First-principles data

According to r²SCAN+rVV10, Rb2HgO2(001) deposited on MoSe2(0001) has a work of separation of 0.276 J/m², a shortest distance across of 3.58 Å and an interface dipole of -1.65 eV.
At the r2SCAN level, Al4Pt3PdLa2 (P-4m2, tetragonal) shows a mean Bader charge (La) of 1.61 e, a mean Bader charge (Pd) of -1.45 e, a mean Bader charge (Pt) of -2.91 e and a mean Bader charge (Al) of 1.74 e.